## cubic VW (Pm-3m, no. 221)
SCAN results
unit cell volume: 28.50 Å³
number of formula units Z: 1